First-principles data

Within DFT (PBEsol), orthorhombic Pd3Se2 (palladium selenide) in Cmcm, no. 63 is found to have a unit cell volume (Z = 4) of 335.5 Å³.
Within DFT (r2SCAN), rutile-type osmium dioxide is found to have a unit-cell volume of 63.72 Å³, a number of formula units Z of 2 and a volume per atom of 10.62 Å³.